Computed values

| Crystal | Space group | Theory | Remark | Result |
|---|---|---|---|---|
| wurtzite ZnS | P63mc | AM05 | - | cell volume V (4 atoms) 77.57 Å³ |
| SnHf3Se2Te6 | P3m1 | rev-vdW-DF2 | - | cell volume V (Z = 1) 348.9 Å³; volume per atom 29.07 Å³ |
| silver(II) sulphate | C2/c | HSE06 hybrid DFT | - | cell volume V (24 atoms) 359.5 Å³ |
| Cu8Ga7AsO16 | C2/m | r²SCANh | - | cell volume V (64 atoms) 710.4 Å³ |
| Ga2Ge | C2/m | DFT (PBEsol) | doubtful: the cells may differ in a second way, such as a distortion that only some of them made, so their differences needn't come from the stated change | cell volume V 108.3 Å³; number of formula units Z 2 |
| In2GaSe2S2 | P3m1 | r²SCAN+D3(BJ) | - | cell volume V (Z = 1) 178.7 Å³; volume per atom 25.53 Å³ |
| Ge3ScGaTe6 | R3m | r²SCAN+rVV10 | - | cell volume V (hexagonal axes, 33 atoms) 919.5 Å³; volume per atom 27.86 Å³ |
| InAl2PN2 | P3m1 | DFT (PBEsol) | - | cell volume V 90.05 Å³; number of atoms in the cell 6 |
| Hf6RuRh | I4/mmm | BLYP | - | cell volume V (16 atoms) 326.3 Å³ |
| Nb3Co3Ge2Si | P-62m | PET-OMat-S (machine-learned potential) | - | cell volume V 126.9 Å³; number of formula units Z 1 |
| ZrRuSi | P4/nmm | DFT (PBEsol) | - | cell volume V (6 atoms) 99.13 Å³; volume per atom 16.52 Å³ |
| Co | Pm-3n | PET-OMat-S (machine-learned potential) | - | cell volume V (8 atoms) 88.22 Å³ |